1. smithsonite (zinc carbonate): LDA unit cell volume (hexagonal axes, 30 atoms) 270.8 Å³
2. HfVTi2O8 in Cmm2: PBEsol conventional cell volume (Z = 2) 256.5 Å³
3. chalcopyrite zinc germanium arsenide: r2SCAN+rVV10 unit cell volume (16 atoms) 356.2 Å³, volume per atom 22.26 Å³
4. zirconium monotelluride (ZrTe) in P-6m2: r²SCAN unit cell volume 48.54 Å³, number of atoms in the cell 2
5. rubidium bismuth sulfide (RbBiS2) in R-3m: r²SCAN cell volume (hexagonal axes, 12 atoms) 346.4 Å³, volume per atom 28.87 Å³
6. lithium niobium sulfide (LiNbS2) in P-6m2: SevenNet-0 (machine-learned potential) unit cell volume 256.7 Å³, number of atoms in the cell 16
7. barium palladium oxide (Ba3PdO4) in I4/mmm: r²SCAN cell volume (16 atoms) 290.1 Å³
8. tungsten diphosphide (WP2) in P6_3/mmc: PBE cell volume V 100.7 Å³, number of atoms in the cell 6
9. ZrTiAl intermetallic in P6_3/mmc: r²SCAN cell volume 111.2 Å³, number of formula units Z 2
10. MoN in Pm-3m: HSE06 volume of the unit cell (6 atoms) 67.16 Å³, volume per atom 11.19 Å³
11. tin magnesium zinc oxide (Sn6MgZnO8) in P1: LDA+U unit-cell volume 262.1 Å³, number of formula units Z 1
12. barium zinc bismuth phosphide (Ba2Zn4BiP3) in C222: r²SCAN conventional cell volume 449.2 Å³, number of atoms in the cell 20
13. Au5Ag2Cu intermetallic in I4/mmm: PET-OMAD-S (machine-learned potential) conventional cell volume (16 atoms) 259.4 Å³
14. calcium strontium germanide (CaSrGe) in F-43m: PET-OMat-S (machine-learned potential) unit cell volume (Z = 4) 414.6 Å³
15. Sr2Mg(BO3)2 in C2/m: r²SCAN volume of the unit cell 248.8 Å³, number of formula units Z 2, volume per atom 11.31 Å³
16. VPtNi intermetallic in P-6m2: PBEsol cell volume (Z = 1) 38.11 Å³